Rh5NbCsAs2 in No. 123 by DFT-PBE -> magnetic moment per formula unit 0.00 μB
NaCu2P2 in I4/mmm by DFT-PBE -> magnetic moment per formula unit 0.00 μB
NaMn2AsTe in P4mm by r2SCAN+rVV10 -> magnetic moment per formula unit 0.00 μB
Sc3MnSe6 in No. 146 by DFT-r2SCAN -> magnetic moment per formula unit 4.0 μB
calcite-type VBO3 in No. 167 by rev-vdW-DF2 -> magnetic moment per formula unit 2.0 μB
Zn26SnTe27 in F-43m by r2SCAN+rVV10 -> magnetic moment per formula unit 0.00 μB
MoReTe4 in P-6m2 by LAK (remark: another spin order may be lower) -> magnetic moment per formula unit 1.00 μB
RuO2 in No. 11 by DFT-r2SCAN -> magnetic moment per formula unit 0.00 μB